crystal & symmetry & theory & interband ε2 (0.5 eV) & interband ε2 (0.75 eV) & interband ε2 (1 eV) & interband ε2 (1.25 eV) & interband ε2 (1.5 eV) & interband ε2 (2 eV) \\
\hline
LaNiCuIn5 & Imm2 & r²SCAN & 63 & 38 & 38 & 38 & 37 & 25 \\